Simulation summary

monoclinic Cu$_{2}$ZnSiTe$_{2}$S$_{2}$ (space group C2) by r²SCAN => unit cell volume 350.1 Å³, number of atoms in the cell 16